r2SCAN with independent particles and HSE06's gap, where absorption reaches 1 per μm predicts that orthorhombic KLi11B2P6O16 (Imm2, orthorhombic) has a photon energy at which absorption reaches 1 per μm of 1.36 eV.
r2SCAN+rVV10 with independent particles and HSE06's gap, where absorption reaches 1 per μm gives cubic ReCs2Cl6 (Fm-3m, cubic) (gap: HSE06, wavelength: 589, thickness: 500) (remark: by direct transitions alone, 0.29 eV above the indirect gap) a photon energy at which absorption reaches 1 per μm of 3.25 eV.
r2SCAN with independent particles and HSE06's gap, where absorption reaches 1 per μm predicts that rock-salt MgS (Fm-3m) (remark: by direct transitions alone, 1.05 eV above the indirect gap) has a photon energy at which absorption reaches 1 per μm of 4.85 eV.
an independent-particle absorption spectrum (r2SCAN, shifted to HSE06's gap) predicts that cubic Sc3YO6 (Ia-3, cubic) (remark: by direct transitions alone, 0.69 eV above the indirect gap) has a photon energy at which absorption reaches 1 per μm of 6.10 eV.
r2SCAN+rVV10 with independent particles and HSE06's gap, where absorption reaches 1 per μm predicts that wurtz-kesterite ZnAg2SiS4 (gap: HSE06, wavelength: 589, thickness: 500) (remark: by direct transitions alone, 0.20 eV above the indirect gap) has a photon energy at which absorption reaches 1 per μm of 3.19 eV.
r2SCAN+U with independent particles and r2SCAN+U's gap, where absorption reaches 1 per μm gives triclinic Cu5O10As2 (P-1, triclinic) (gap: own, wavelength: 589, thickness: 30) a photon energy at which absorption reaches 1 per μm of 2.10 eV.
r2SCAN with independent particles and HSE06's gap, where absorption reaches 1 per μm gives InAsSe (Pnma) (gap: HSE06, wavelength: 589, thickness: 500) a photon energy at which absorption reaches 1 per μm of 1.40 eV.